{"formula": "Ba2Ge2Te5", "sg": "Pna21", "case": "germanium vacancy, site 4a at 0.06 0.52 0.36, in the growth that favours it most", "xc": "r²SCAN+rVV10 with HSE06 band edges", "remark": "further charges may be stable", "formation energy with Fermi level at valence band top (charge +2) [eV]": 0.49, "formation energy with Fermi level at valence band top (charge +1) [eV]": 1.00, "formation energy with Fermi level at valence band top (charge 0) [eV]": 1.36, "formation energy with Fermi level at valence band top (charge -1) [eV]": 2.38, "formation energy with Fermi level at valence band top (charge -2) [eV]": 3.41}
{"formula": "BaY2Te4", "sg": "Pnma", "case": "at 600 K", "xc": "r²SCAN+rVV10", "lattice thermal conductivity [W/(m K)]": 0.96, "isotopically pure lattice thermal conductivity [W/(m K)]": 0.96, "lattice thermal conductivity in 100 nm grains [W/(m K)]": 0.82, "lattice thermal diffusivity [mm²/s]": 0.83, "isochoric heat capacity [MJ/(m³ K)]": 1.16, "heat capacity weighted anharmonic linewidth percent of frequency": 3.1}
{"formula": "Sr3PBr3", "sg": "Pm-3m", "xc": "HISS", "calculated smallest direct gap [eV]": 2.583, "hole mass (harmonic mean over directions) [m_e]": 0.459, "shear modulus (Hill average) [GPa]": 21.83, "Young's modulus (Hill average) [GPa]": 53.98, "elastic constant C11 [GPa]": 81.91, "elastic constant C12 [GPa]": 10.25}
{"formula": "Gd3AlVS7", "sg": "P63", "case": "at 300 K", "xc": "r²SCAN", "cubic forces at classical thermal displacements percent of harmonic": 17, "four phonon percent of heat carrying phonons scattering": 5, "tunnelling percent of conductivity": 9}
{"formula": "LaTiAl2O6", "sg": "P-3m1", "xc": "MACE-MPA-0 (machine-learned potential)", "elastic constant C44 [GPa]": 117.4, "Poisson's ratio (Hill average)": 0.338, "longitudinal speed of sound in a polycrystal [km/s]": 6.890, "transverse speed of sound in a polycrystal [km/s]": 3.410, "elastic Debye temperature [K]": 502.4}
{"formula": "Nb4WC2N3", "sg": "P-6m2", "xc": "HSE", "calculated band gap [eV]": 0.00}
{"formula": "NiAg3In2", "sg": "P2/m", "xc": "r²SCAN", "formation energy [eV per atom]": 0.02}
{"formula": "Y4AsSe3", "sg": "Cmmm", "xc": "r²SCAN", "formation energy [eV per atom]": -2.00}
{"formula": "NiSiF6", "sg": "R-3", "xc": "r²SCAN+U and HSE06", "static dielectric constant": 4.6}
{"formula": "Sc3Ni2Zn4", "sg": "C2/m", "xc": "r²SCAN", "states at the Fermi level [per eV per atom]": 0.57}
{"formula": "Cu4Ga3AlSe8", "sg": "P1", "xc": "r²SCAN", "largest longitudinal e [C/m²]": 0.02, "largest longitudinal d [pC/N]": 0.2, "largest shear d [pC/N]": 0.6, "size of hydrostatic d [pC/N]": 0.0, "largest longitudinal g [mV m/N]": 2.4, "largest thickness coupling k2 [%]": 0.0}
{"formula": "SbO2F", "sg": "Cc", "case": "oxygen vacancy, site 4a at 0.07 0.08 0.75, in equilibrium with the phases into which the crystal would decompose", "xc": "r²SCAN with HSE06 band edges", "remark": "further charges may be stable", "formation energy with Fermi level in mid gap [eV]": 1.49}
{"formula": "Ca2Mg5Si8O22F2", "sg": "C2/m", "xc": "r²SCAN", "elastic constant (C11) [GPa]": 120, "elastic constant (C12) [GPa]": 51.7, "elastic constant (C13) [GPa]": 53.8, "elastic constant (C22) [GPa]": 196, "elastic constant (C23) [GPa]": 56.0, "elastic constant (C33) [GPa]": 194}
{"formula": "Mg8In2Ga3", "sg": "Cmmm", "xc": "r²SCAN", "mean Bader charge (Mg) [e]": 1.44, "mean Bader charge (In) [e]": -2.63, "mean Bader charge (Ga) [e]": -2.10}
{"formula": "CuTa2O6", "sg": "P-1", "case": "at 600 K", "xc": "r²SCAN", "median speed (heat carriers along the worst direction) [km/s]": 1.5, "median lifetime (heat carriers along the worst direction) [ps]": 4.2}
{"formula": "Ge7Si", "sg": "P-43m", "xc": "HSE", "calculated least direct gap [eV]": 1.14}